{"formula": "Ba3Ag2", "sg": "Cmmm, No. 65", "xc": "r2SCAN meta-GGA", "maximum on-site magnetic moment [μ_B]": 0.13, "μ_0M_s [T]": 0.05, "abs(P(E_F)) [%]": 6, "E(lowest non-FM order) − E(FM) [meV per magnetic atom]": 34}
{"formula": "Ni3B2", "sg": "Fm-3m, No. 225", "xc": "r2SCAN meta-GGA", "maximum on-site magnetic moment [μ_B]": 0.90, "μ_0M_s [T]": 0.00, "abs(P(E_F)) [%]": 0.0, "E(lowest non-FM order) − E(FM) [meV per magnetic atom]": -13}
{"formula": "BaCo3V2O8(OH)2", "sg": "R-3m, No. 166", "xc": "r2SCAN+U", "maximum on-site magnetic moment [μ_B]": 2.55}
{"formula": "SrEuNb2O6", "sg": "Imm2, No. 44", "xc": "r2SCAN meta-GGA", "maximum on-site magnetic moment [μ_B]": 6.74, "μ_0M_s [T]": 0.62, "abs(P(E_F)) [%]": 7, "E(lowest non-FM order) − E(FM) [meV per magnetic atom]": 0.0}